DFT results

TaWS2Te2 (space group Cm, no. 8) / vdW-DF-cx / cell volume: 259.3 Å³ / number of atoms in the cell: 12
ErFeO3 orthoferrite / PBE0 / cell volume (Z = 4): 220.2 Å³ / volume per atom: 11.01 Å³